Simulation summary

| Formula | Symmetry | Case | Theory | Remark | Result |
|---|---|---|---|---|---|
| TlPbBr3 | Cmcm | Se_Br defect (2-fold site), 1/18 substitution | PBEsol | - | cell spin magnetic moment 1 μ_B; maximum local spin moment 0.427 μ_B |
| ordered PbMgS0.5Se1.5 | P3m1 | - | r2SCAN | - | directionally averaged hole effective mass (harmonic mean) 0.609 m_0 |
| BaAu2F8 | I-4 | - | r2SCAN | - | B/G 2.90; longitudinal speed of sound 2.33 km/s; transverse elastic wave velocity vt 1.13 km/s; vm 1.27 km/s; θD 149 K; theoretical minimum κL 0.40 W/m-K |
| Rb2Hg3S4 | Ibam | Hg_S defect | r2SCAN+rVV10 with HSE06 band edges | further charges may be stable | (2+/0) thermodynamic transition level above the valence band edge 1.53 eV; (2+/0) thermodynamic transition level below the conduction band edge 1.19 eV; (0/2−) thermodynamic transition level above the valence band edge 2.21 eV; (0/2−) thermodynamic transition level below the conduction band edge 0.51 eV; (2−/4−) thermodynamic transition level above the valence band edge 2.70 eV; (2−/4−) thermodynamic transition level below the conduction band edge 0.03 eV |
| SrGaGe | Imm2 | - | r2SCAN | - | interband imaginary permittivity ε″ at 0.5 eV 21; interband imaginary permittivity ε″ at 0.75 eV 21; interband imaginary permittivity ε″ at 1 eV 14; interband imaginary permittivity ε″ at 1.25 eV 13; interband imaginary permittivity ε″ at 1.5 eV 11; interband imaginary permittivity ε″ at 2 eV 9.2 |
| Y3HfInAlSi4(1 0 -3) | Pm | - | r2SCAN | - | surface energy 1.0 J m-2 |
| Rb2Mg5As4 | Cmcm | Se_As defect, 8f site at (0, 0.27, 0.1), most favorable growth conditions for the defect | r2SCAN+rVV10 with HSE06 band edges | - | E_f(q = +1, EF = E_VBM) -0.92 eV; E_f(q = 0, EF = E_VBM) 1.17 eV |
| KNpPuBr6 | P-31c | - | r2SCAN+U | - | Np magnetic moment 3.85 μ_B; Pu magnetic moment 5.51 μ_B |
| Ni2AgGa2 | P4/mbm | - | r2SCAN | - | cell volume per atom 13 Å³/atom |
| tetraiodosilane (SiI4) | Pa-3 | - | r2SCAN+D3 | - | computed smallest direct band-gap energy Eg,dir 3.12 eV |
| TaMoSe4 | P-6m2 | - | r2SCAN+rVV10 | - | magnitude of the Ta spin magnetic moment with spin-orbit coupling 0.30 μ_B; net spin moment with SOC 0.62 μB per formula unit |
| EuZn2Ge2 | P4/nmm | - | r2SCAN | - | compression modulus 70 GPa |